Bi2O2Sr5 [P4/mmm], neutral bismuth vacancy defect, Wyckoff 1d, x = 0.5, y = 0.5, z = 0.5, bismuth-rich growth conditions by r2SCAN+rVV10 -> unrelaxed formation energy 3.64 eV
KBeCl3 [C2/m] by r2SCAN+rVV10 -> formation energy -1.99 eV per atom
Hg2P3Cl [C2/c], electrons by r2SCAN + spin-orbit coupling -> Seebeck coefficient at 600 K (doping 1e+18 per cm³) -516 μV/K, Seebeck coefficient at 600 K (doping 1e+19 per cm³) -321 μV/K, Seebeck coefficient at 600 K (doping 1e+20 per cm³) -146 μV/K, Seebeck coefficient at 600 K (doping 1e+21 per cm³) -77 μV/K
zinc-blende ZnSe [F-43m] by r2SCAN+D4 -> elastic constant C33 91.8 GPa, elastic constant C44 41.8 GPa, elastic constant C66 41.8 GPa [experiment: C44 = 39.84 GPa (zinc blende)]
MnO8SbTi2 [Cmmm], at T = 300 K by r2SCAN+U -> lattice thermal conductivity within one 100 nm grain (a) 7.7 W/(m K), lattice thermal conductivity within one 100 nm grain (b) 6.2 W/(m K), lattice thermal conductivity within one 100 nm grain (c) 9.4 W/(m K)
Ga5P3Se3 [Pmm2], Se on Ga's site, site 2h at 0.5 0.16 0.5, in the growth that favours it most by r2SCAN with HSE06 band edges (remark: further charges may be stable) -> formation energy with Fermi level in mid gap 2.50 eV
GaO6PdTe [C2/c] by r2SCAN meta-GGA -> effective density of valence states at 300 K 7.9e+19 per cm³, distance to the next valence band of its spin 0.29 eV, distance to the valence top of the other spin 0.38 eV
CaMg2NSb [P4/mmm] by r2SCAN meta-GGA -> volume 18.6 Å³ per atom